{"compound": "β2-Na2ThF6", "system": "conduction-band electrons", "method": "r2SCAN with spin–orbit coupling", "remark": "The electrons are so heavy that they may hop rather than move in bands, which the calculation assumes", "S at carrier concentration 1e+18 cm⁻³ and T = 300 K [uV/K]": -817, "S at carrier concentration 1e+19 cm⁻³ and T = 300 K [uV/K]": -619, "S at carrier concentration 1e+20 cm⁻³ and T = 300 K [uV/K]": -420, "S at carrier concentration 1e+21 cm⁻³ and T = 300 K [uV/K]": -217}
{"compound": "Sn2Mo15S19", "space_group": "P63/m", "method": "r2SCAN", "magnetization [T]": 0.026, "degree of spin polarisation at the Fermi energy [%]": 8}
{"compound": "BaScB2O6", "space_group": "R-3, rhombohedral", "method": "SCAN", "remark": "doubtful: it includes the strain energy of another functional's geometry", "formation enthalpy [eV atom⁻¹]": -3.00}
{"compound": "C14 Laves phase TmRe2", "system": "neutral Re vacancy defect (Vac_Re), Re-rich environment, lattice site 6h, frac. coords 0.83 0.66 0.25", "method": "r2SCAN", "unrelaxed defect formation energy [eV]": 3.57, "change in total magnetic moment excluding 4f moments [Bohr magnetons]": 0.0}